According to r²SCAN+rVV10, a BAs(110)/MgSb2O6(001) junction, coincidence cell 2 has a W_sep of 2.93 J/m2, a smallest cross-interface atomic separation of 1.36 angstrom and an interface dipole of -0.0646 eV.
According to r2SCAN, SrPd2Sn (R-3m) has a ⟨q_Bader⟩(Sr) of 1.43 e, a ⟨q_Bader⟩(Pd) of -0.78 e and a ⟨q_Bader⟩(Sn) of 0.13 e.
At the r²SCAN+rVV10 level, AuInTe (P3m1) shows an ε″ (interband, 3 eV) of 13 and an ε″ (interband, 5 eV) of 4.2.
At the r2SCAN level, Cd2TiO4 (P4322) shows a mean atomic volume of 13 Å^3/atom.